Computed values

| compound | space group | functional | result |
|---|---|---|---|
| Nb₃CAs | Cmcm, No. 63 | DFT (r2SCAN) | unit cell volume 297.0 Å³; number of formula units Z 4 |
| strontium lead fluoride SrPbF₆ | P4₂/mcm, No. 132 | DFT (r2SCAN) | unit cell volume (16 atoms) 248.2 Å³; volume per atom 15.51 Å³ |
| ordered Zr₀.₅Ti₀.₅S₂ | P4̄m2, No. 115 | SevenNet-l3i5 (machine-learned potential) | unit cell volume (6 atoms) 121.6 Å³ |
| Sc₃P₂Bi | P6₃/mmc, No. 194 | MACE-MPA-0 (machine-learned potential) | unit cell volume (Z = 2) 254.3 Å³; volume per atom 21.19 Å³ |
| lanthanum copper germanide La₂CuGe₆ | Amm2, No. 38 | DFT (r2SCAN) | unit cell volume 386.6 Å³; number of formula units Z 2; volume per atom 21.48 Å³ |
| Pt-Zn-Li-Au compound Pt₄Zn₆LiAu | I4/mmm, No. 139 | DFT (PBEsol) | unit cell volume (24 atoms) 338.5 Å³ |
| rock-salt CaO | Fm3̄m, No. 225 | r²SCANh | unit cell volume 109.8 Å³; number of formula units Z 4 |
| Gd-Ag compound GdAg₂ | I4/mmm, No. 139 | DFT (r2SCAN) | unit cell volume 130.4 Å³; number of formula units Z 2; volume per atom 21.74 Å³ |
| rock-salt SnSe | - | DFT (PBEsol) | unit cell volume 209.1 Å³; number of formula units Z 4; volume per atom 26.14 Å³ |
| indium sulfide InS | Pnma, No. 62 | DFT (r2SCAN) | unit cell volume 187.3 Å³; number of formula units Z 4; volume per atom 23.41 Å³ |
| sodium yttrium bismuth oxide Na₂YBiO₄ | P2/m, No. 10 | rev-vdW-DF2 | unit cell volume 115.9 Å³; number of atoms in the cell 8; volume per atom 14.49 Å³ |
| YAlO3 | Imma | r²SCAN+D3(BJ)-ATM | unit cell volume (20 atoms) 201.0 Å³ |